First-principles data

orthorhombic Sc2CaO4 (Cmcm) was studied in DFT (r2SCAN), where its conduction-band effective mass equals 0.90 m_0.